First-principles data

rhombohedral Ir$_{4}$Rh (R$\bar{3}$m, rhombohedral) by PBEsol -> volume of the conventional unit cell (hexagonal axes, 15 atoms) 209.1 Å³
α-quartz silica (P3$_{2}$21, trigonal) by PBE -> cell volume V (9 atoms) 121.0 Å³, volume per atom 13.45 Å³
CaPdSeO6 (P312) by r2SCAN -> unit cell volume (9 atoms) 108.7 Å³
orthorhombic Li$_{2}$SiO$_{3}$ (lithium metasilicate) (Cmc2$_{1}$, orthorhombic) by PET-MAD (a learned potential that was trained on r2SCAN), at its own relaxed structure and not DFT's -> unit cell volume (24 atoms) 233.0 Å³
orthorhombic AlCu (Pmmn, orthorhombic) by PBEsol -> conventional cell volume (4 atoms) 52.73 Å³, volume per atom 13.18 Å³
trigonal RuCuAl$_{4}$ (P3m1, trigonal) by PBEsol -> cell volume (Z = 1) 87.82 Å³, volume per atom 14.64 Å³
tetragonal Hf$_{2}$Zr$_{2}$SiGe$_{3}$O$_{16}$ (P$\bar{4}$m2, tetragonal) by PBEsol -> cell volume 274.0 Å³, number of formula units Z 1
LuMgGaO4 (R3m) by r2SCAN -> unit cell volume (hexagonal axes) 250.1 Å³, number of atoms in the cell 21
Sb4Se3Te3 (Cm) by r2SCAN+D3(BJ) -> conventional cell volume 600.1 Å³, number of formula units Z 2
D022 Mn3Ga (I4/mmm) by SevenNet-l3i5 (machine-learned potential) -> unit cell volume (Z = 2) 97.20 Å³
hexagonal SrNi$_{6}$Si$_{4}$ (P$\bar{6}$m2, hexagonal) by r2SCAN -> volume of the conventional unit cell (Z = 1) 141.9 Å³
rocksalt scandium nitride (Fm$\bar{3}$m, cubic) by r2SCAN -> unit cell volume 91.60 Å³, number of formula units Z 4